Calculated properties

- La2MgO2Se2 in P-4m2: r²SCAN La 5d electron count per atom (filled states) 1.3, VBM-referenced center of mass of the occupied La 5d partial DOS -2.81 eV, La 4f electron count per atom (filled states) 0.2, VBM-referenced center of mass of the occupied La 4f partial DOS -1.98 eV, O 2p electron count per atom (filled states) 4.7, VBM-referenced center of mass of the occupied O 2p partial DOS -2.53 eV
- Sc8Fe2Al in C2/m: r²SCAN Sc 3d electron count per atom (filled states) 1.9, mean energy of the filled scandium 3d states measured from the Fermi level -1.37 eV, Fe 3d electron count per atom (filled states) 6.9, mean energy of the filled iron 3d states measured from the Fermi level -2.01 eV, Al 3p electron count per atom (filled states) 3.0, mean energy of the filled aluminum 3p states measured from the Fermi level -1.78 eV
- PbTi2O6 in C2/m: r²SCAN O 2p electron count per atom (filled states) 4.9, VBM-referenced center of mass of the occupied O 2p partial DOS -2.02 eV
- Sc2CoGa2 in C2/m: r²SCAN Sc 3d electron count per atom (filled states) 1.8, mean energy of the filled scandium 3d states measured from the Fermi level -1.71 eV, Co 3d electron count per atom (filled states) 7.9, mean energy of the filled cobalt 3d states measured from the Fermi level -1.68 eV, Ga 4s electron count per atom (filled states) 1.2, mean energy of the filled gallium 4s states measured from the Fermi level -6.59 eV
- Ag2BiScSe4 in P2/m: r²SCAN Ag 4d electron count per atom (filled states) 9.9, VBM-referenced center of mass of the occupied Ag 4d partial DOS -3.78 eV, Bi 6s electron count per atom (filled states) 2.0, VBM-referenced center of mass of the occupied Bi 6s partial DOS -10.82 eV, Bi 6p electron count per atom (filled states) 2.3, Sc 3d electron count per atom (filled states) 1.5
- C3H4F3NO in P2_1/c: r2SCAN+rVV10 C 2p electron count per atom (filled states) 2.1, VBM-referenced center of mass of the occupied C 2p partial DOS -5.97 eV, H 1s electron count per atom (filled states) 0.6, VBM-referenced center of mass of the occupied H 1s partial DOS -5.81 eV, O 2p electron count per atom (filled states) 4.7, VBM-referenced center of mass of the occupied O 2p partial DOS -2.50 eV
- BiCO3 in R-3m: r2SCAN+rVV10 O 2p electron count per atom (filled states) 4.7, VBM-referenced center of mass of the occupied O 2p partial DOS -4.45 eV
- Cs2HgSnI4 in C2/m: r2SCAN+rVV10 Cs 5p electron count per atom (filled states) 6.0, VBM-referenced center of mass of the occupied Cs 5p partial DOS -7.93 eV, Hg 5d electron count per atom (filled states) 10, VBM-referenced center of mass of the occupied Hg 5d partial DOS -5.28 eV, Sn 5s electron count per atom (filled states) 2.0, VBM-referenced center of mass of the occupied Sn 5s partial DOS -5.30 eV
- La5Sn in C2/m: r²SCAN Sn 5p electron count per atom (filled states) 2.8, mean energy of the filled tin 5p states measured from the Fermi level -1.93 eV
- Tl2PbO4 in Fd-3m: r²SCAN Pb 6p electron count per atom (filled states) 0.9, VBM-referenced center of mass of the occupied Pb 6p partial DOS -3.27 eV, O 2p electron count per atom (filled states) 4.9, VBM-referenced center of mass of the occupied O 2p partial DOS -2.97 eV
- C5H14AsNO4 in P2_1: r2SCAN+rVV10 C 2p electron count per atom (filled states) 3.1, VBM-referenced center of mass of the occupied C 2p partial DOS -3.61 eV, H 1s electron count per atom (filled states) 0.6, VBM-referenced center of mass of the occupied H 1s partial DOS -4.44 eV, As 4s electron count per atom (filled states) 0.6, VBM-referenced center of mass of the occupied As 4s partial DOS -8.42 eV
- K3Na2RhF9 in C2/m: r²SCAN K 3p electron count per atom (filled states) 6.0, VBM-referenced center of mass of the occupied K 3p partial DOS -10.79 eV, Rh 4d electron count per atom (filled states) 6.6, VBM-referenced center of mass of the occupied Rh 4d partial DOS -3.56 eV, F 2p electron count per atom (filled states) 5.7, VBM-referenced center of mass of the occupied F 2p partial DOS -2.69 eV
- TaIr2Zn in I4/mmm: r²SCAN Ta 5d electron count per atom (filled states) 4.0, mean energy of the filled tantalum 5d states measured from the Fermi level -3.72 eV, Ir 5d electron count per atom (filled states) 8.1, mean energy of the filled iridium 5d states measured from the Fermi level -3.35 eV, Zn 3d electron count per atom (filled states) 9.9, mean energy of the filled zinc 3d states measured from the Fermi level -7.59 eV
- NaYP2S6 in P-1: r²SCAN Y 4d electron count per atom (filled states) 1.7, P 3p electron count per atom (filled states) 2.9, S 3p electron count per atom (filled states) 4.6, VBM-referenced center of mass of the occupied S 3p partial DOS -2.20 eV
- Rh2AgSn in Fm-3m: r²SCAN Sn 5p electron count per atom (filled states) 2.6, mean energy of the filled tin 5p states measured from the Fermi level -3.96 eV
- spinel LiCrGeO4 in Imma: r2SCAN+U Cr 3d electron count per atom (filled states) 4.1, VBM-referenced center of mass of the occupied Cr 3d partial DOS -2.01 eV, Ge 4s electron count per atom (filled states) 0.6, VBM-referenced center of mass of the occupied Ge 4s partial DOS -8.06 eV, Ge 4p electron count per atom (filled states) 0.9, VBM-referenced center of mass of the occupied Ge 4p partial DOS -5.35 eV
- Ba2Pd4SnGe3 in P-4m2: r²SCAN Ba 5p electron count per atom (filled states) 6.0, mean energy of the filled barium 5p states measured from the Fermi level -13.30 eV, Pd 4d electron count per atom (filled states) 9.3, mean energy of the filled palladium 4d states measured from the Fermi level -3.26 eV, Sn 5s electron count per atom (filled states) 1.5, mean energy of the filled tin 5s states measured from the Fermi level -7.21 eV
- Ca2In5Bi in Pbam: r²SCAN Bi 6p electron count per atom (filled states) 3.6, mean energy of the filled bismuth 6p states measured from the Fermi level -2.62 eV
- KBaVF6 in P3m1: r2SCAN+U F 2p electron count per atom (filled states) 5.7, VBM-referenced center of mass of the occupied F 2p partial DOS -4.56 eV
- KIn4I5 in I4/m: r2SCAN+rVV10 K 3p electron count per atom (filled states) 6.0, VBM-referenced center of mass of the occupied K 3p partial DOS -14.08 eV, In 5s electron count per atom (filled states) 1.9, VBM-referenced center of mass of the occupied In 5s partial DOS -3.26 eV, In 5p electron count per atom (filled states) 1.0, I 5p electron count per atom (filled states) 5.3
- Sc6Rh5Al7 in P6_3/mcm: r²SCAN Sc 3d electron count per atom (filled states) 1.8, mean energy of the filled scandium 3d states measured from the Fermi level -1.84 eV, Rh 4d electron count per atom (filled states) 8.4, mean energy of the filled rhodium 4d states measured from the Fermi level -2.79 eV, Al 3p electron count per atom (filled states) 2.4, mean energy of the filled aluminum 3p states measured from the Fermi level -2.94 eV
- HfNiIrPt in Pmmm: r²SCAN Hf 5d electron count per atom (filled states) 3.1, mean energy of the filled hafnium 5d states measured from the Fermi level -3.59 eV, Ni 3d electron count per atom (filled states) 8.8, mean energy of the filled nickel 3d states measured from the Fermi level -1.92 eV, Ir 5d electron count per atom (filled states) 8.0, mean energy of the filled iridium 5d states measured from the Fermi level -2.99 eV
- La2Zn2Sn in Cmmm: r²SCAN Sn 5s electron count per atom (filled states) 1.4, mean energy of the filled tin 5s states measured from the Fermi level -7.20 eV, Sn 5p electron count per atom (filled states) 3.1, mean energy of the filled tin 5p states measured from the Fermi level -1.75 eV
- LiCo(SO4)(OH) in P2_1/c: r2SCAN+U Co 3d electron count per atom (filled states) 7.2, VBM-referenced center of mass of the occupied Co 3d partial DOS -2.35 eV, H 1s electron count per atom (filled states) 0.3, VBM-referenced center of mass of the occupied H 1s partial DOS -6.40 eV, S 3p electron count per atom (filled states) 1.2, VBM-referenced center of mass of the occupied S 3p partial DOS -7.35 eV